Computed values

## W3CrO12 (space group Cm, no. 8)
r²SCAN results
ΔH_f: -2.06 eV per atom